Simulation summary

Task: estimate the r2SCAN result for Y2TeO6 in P21/c, no. 14.
Answer: vib. entropy (50 K) 10.8 J/(mol K), vib. entropy (100 K) 41.4 J/(mol K), vib. entropy (200 K) 110.7 J/(mol K), vib. entropy (298 K) 171.0 J/(mol K), vib. entropy (600 K) 304.2 J/(mol K) and vib. entropy (1000 K) 413.1 J/(mol K)

Q: What does r2SCAN give for YAg3P2S8 in C2/c, no. 15?
A: The vib. entropy (50 K) is 71 J/(mol K), the vib. entropy (100 K) is 175 J/(mol K), the vib. entropy (200 K) is 337 J/(mol K), the vib. entropy (298 K) is 454 J/(mol K), the vib. entropy (600 K) is 682 J/(mol K) and the vib. entropy (1000 K) is 855 J/(mol K).